crystal & space group & functional & remark & D(E) averaged from about 0.2 eV below to about 0.2 eV above EF [states/eV per atom] & spin polarization near the Fermi level [%] \\
\hline
PuCl3 (plutonium trichloride) & No. 176 & WC & doubtful & 1.904 & 100 \\